{"compound": "tetragonal HgMoIr₂", "space_group": "P4/mmm", "method": "TM", "unit cell volume (4 atoms) [Å³]": 63.07}